{"formula": "LaIrIn₅", "sg": "P4/mmm", "xc": "r2SCAN", "S11 + S12 at 0 K [1/TPa]": 6.90, "S13 at 0 K [1/TPa]": -2.61, "S33 at 0 K [1/TPa]": 9.82}
{"formula": "Sc2NbCu", "sg": "P4/mmm", "xc": "r2SCAN", "worst-axis resistivity scaling figure of merit ρ0 × λ [×10⁻¹⁶ Ω m²]": 14.3}
{"formula": "Mg₂Mn₃Si", "sg": "C2", "xc": "r2SCAN", "mass per unit volume [g/cm³]": 4.18, "energy relative to competing phases [meV atom⁻¹]": 92, "cohesive energy [eV/atom]": 3.06, "electronic density of states at the Fermi level N(EF) [per eV per atom]": 0.67}
{"formula": "YAgS₂", "sg": "P4̄2₁m", "xc": "r2SCAN", "stiffness matrix element C11 [GPa]": 111, "stiffness matrix element C12 [GPa]": 58.4, "stiffness matrix element C13 [GPa]": 50.2, "stiffness matrix element C33 [GPa]": 100, "stiffness matrix element C44 [GPa]": 32.3, "stiffness matrix element C66 [GPa]": 47.5}
{"formula": "AtI", "sg": "Cmcm", "xc": "r2SCAN+rVV10", "electron mass parallel to the b-axis [mₑ]": 0.72, "effective mass of electrons along the crystallographic c axis [mₑ]": 0.76, "electron effective mass along a [mₑ]": 2.7}
{"formula": "Ca₂Ag₄F₉", "sg": "C2/c", "xc": "r2SCAN", "average net Bader charge per Ag atom [e]": 0.89, "average net Bader charge per Ca atom [e]": 1.68, "average net Bader charge per F atom [e]": -0.77}
{"formula": "Ti₃TaC₄", "sg": "Cmmm", "xc": "r2SCAN", "mass per unit volume [g/cm³]": 7.44, "energy relative to competing phases [meV atom⁻¹]": 3, "cohesive energy [eV/atom]": 7.51, "electronic density of states at the Fermi level N(EF) [per eV per atom]": 0.21}
{"formula": "BaYCuCoO₅", "sg": "P4/nmm", "xc": "r2SCAN+U", "band-gap shift per unit pressure [meV/GPa]": -4.7, "calculated volumetric deformation potential of the energy gap [eV]": 0.61, "d(log moment)/d(log volume)": 0.17, "inverse volume compressibility [GPa]": 129}
{"formula": "ZrNb₂Al₅", "sg": "I4/mmm", "xc": "r2SCAN", "V/N [Å^3/atom]": 17}
{"formula": "CaLaAu4", "sg": "I-4m2", "xc": "r2SCAN", "ħω_p [eV]": 3.55, "r.m.s. Fermi speed [×10⁵ m/s]": 5.19, "resistivity–mean free path product (ρλ) [×10⁻¹⁶ Ω m²]": 23.3, "smallest principal plasma frequency [eV]": 3.34, "max. plasma freq. [eV]": 3.93, "figure of merit ρλ along the optimal transport axis [×10⁻¹⁶ Ω m²]": 19.9}
{"formula": "(010) CrB-type NiB surface", "case": "terminated by Ni over B", "xc": "r2SCAN", "outward relaxation of surface Ni atoms relative to the slab center [Å]": -0.13}
{"formula": "LiCu₂SbS₄", "sg": "I4̄2m", "xc": "r2SCAN", "me* [mₑ]": 0.21}
{"formula": "CaPb3Cl4F4", "sg": "P4mm", "xc": "HSE06", "calculated Eg [eV]": 4.8}
{"formula": "MnPdO₄", "sg": "C2/m", "xc": "mBJ", "largest on-site spin moment [μ_B]": 2.561}
{"formula": "chalcopyrite BeSiAs₂", "xc": "r2SCAN", "optical permittivity ε_opt": 9.63, "lowest zone-center optical phonon frequency [cm⁻¹]": 129, "highest Γ-point phonon frequency including LO–TO splitting [cm⁻¹]": 553, "highest principal value of the static permittivity tensor ε(0)": 10.8}
{"formula": "RbAuSeS2", "sg": "C2/c", "xc": "HSE06", "calculated direct band gap [eV]": 2.55, "calculated band gap in the presence of spin-orbit coupling [eV]": 2.33, "calculated lowest direct energy gap with spin–orbit effects [eV]": 2.52}
{"formula": "NaBa₂AcSe₄", "sg": "P2/m", "xc": "r2SCAN+rVV10", "energy separation ΔE to the next valence band [eV]": 0.00}
{"formula": "AuInSn₂", "sg": "P4/mmm", "xc": "HSE06", "formation energy [eV/atom]": 0.0}
{"formula": "NiF₃", "sg": "R3̄c", "case": "on the lattice of PdF3", "xc": "MACE-MPA-0 (machine-learned potential)", "softest optical mode frequency at q = 0 (negative if unstable) [cm⁻¹]": 64.60}
{"formula": "hexagonal InN(101̄0)/TiO₂(112) [I4₁/amd] junction", "xc": "r2SCAN+rVV10", "W_sep [J/m²]": 0.98, "d_min (film–substrate) [Å]": 2.01, "interface dipole (ID) [eV]": -0.82}
{"formula": "Mg₂Ir₂In", "sg": "Immm", "xc": "r2SCAN", "stiffness matrix element C11 [GPa]": 231, "stiffness matrix element C12 [GPa]": 137, "stiffness matrix element C13 [GPa]": 63.9, "stiffness matrix element C22 [GPa]": 265, "stiffness matrix element C23 [GPa]": 64.5, "stiffness matrix element C33 [GPa]": 125}
{"formula": "Ba₃ZrF₁₀", "sg": "Cmcm", "xc": "r2SCAN", "effective mass of electrons along the crystallographic c axis [mₑ]": 9.0, "electron mass parallel to the b-axis [mₑ]": 27, "electron effective mass along a [mₑ]": 42}
{"formula": "hexagonal BaBr₂", "xc": "r2SCAN+rVV10", "rms vibrational amplitude of barium in the c direction at 298 K [Å]": 0.132, "root mean square atomic displacement (Ba, ⊥ c, 298 K) [Å]": 0.128, "rms vibrational amplitude of bromine in the c direction at 298 K [Å]": 0.139, "root mean square atomic displacement (Br, ⊥ c, 298 K) [Å]": 0.137}
{"formula": "Ca₂Au₅Si₂", "sg": "P4/mmm", "xc": "r2SCAN", "bare conduction-electron plasma energy Ep [eV]": 5.48, "lowest of the three principal unscreened plasma energies [eV]": 5.09, "energy of the lowest plasmon mode [eV]": 12.53, "quasi-static Q_LSPR (−ε1/ε2) at 633 nm": 0.38, "total solar absorptance of an opaque surface [%]": 34, "VLT (10 nm film) [%]": 26}